{"compound": "BaCa(BO3)F", "space_group": "No. 8", "method": "r2SCAN meta-GGA", "highest linear electro-optical (Pockels) coefficient [pm/V]": 2.62, "largest EO figure of merit n³r [pm/V]": 12.7, "maximum n³r/ε with ε along the applied field [pm/V]": 1.00}
{"compound": "fergusonite SmNbO4", "system": "free carriers (electrons)", "method": "r2SCAN + spin-orbit coupling", "maximum power factor per unit relaxation time (PF/τ) at 300 K [×10¹⁰ W/(m K² s)]": 17, "maximum power factor per unit relaxation time (PF/τ) at 600 K [×10¹⁰ W/(m K² s)]": 37, "maximum power factor per unit relaxation time (PF/τ) at 900 K [×10¹⁰ W/(m K² s)]": 45}